Computed values

r2SCAN+rVV10 gives Ruddlesden-Popper dibarium stannate (No. 139) a cell volume V (14 atoms) of 227.5 Å³ and a volume per atom of 16.25 Å³.
PET-OMat-S (machine-learned potential) gives Y2Sc2Ge2N (No. 139) a unit cell volume (Z = 2) of 282.8 Å³.
DFT (r2SCAN) gives CaSnS2 (Cmmm) (remark: doubtful: the cell's symmetry or starting geometry may have kept it from a lower structure) a volume of the conventional unit cell of 191.2 Å³ and a number of formula units Z of 2.
DFT (r2SCAN) gives ThZn2 (No. 191) a volume of the conventional unit cell of 64.39 Å³ and a number of formula units Z of 1.
DFT (PBEsol) predicts that OsSe4 (No. 12) has a unit cell volume (10 atoms) of 209.6 Å³ and a volume per atom of 20.96 Å³.
DFT (r2SCAN) gives NaCrTiO4 (Pmmn) a unit cell volume (Z = 4) of 334.9 Å³.
DFT (PBEsol) predicts that Ca3Cu4In2 (No. 12) has a cell volume V of 379.7 Å³ and a number of formula units Z of 2.
r2SCAN+D4 gives trifluorosilane (SiHF3) (No. 62) a unit cell volume (20 atoms) of 294.2 Å³.